Computed values

- Sc12AgIn3 (space group P4/mmm): DFT (r2SCAN) field gradient Vzz (Ag) 1.85 ×10²¹ V/m², field gradient's asymmetry (Ag) 0.00
- F₆K₂U (space group P6̄2m), evaluated at temperature T = 300 K: r²SCAN+U median speed (heat carriers along the worst direction) 1.6 km/s, median lifetime (heat carriers along the worst direction) 7.1 ps
- Cu₂PdSn₂ (space group P6̄m2): DFT (LDA) lowest optical phonon at the zone centre (negative if imaginary) 43.44 cm⁻¹
- Br₆CrLi₂Tl (space group R3): hybrid DFT (HSE06) calculated least direct gap 2.42 eV, calculated band gap with spin-orbit coupling 2.23 eV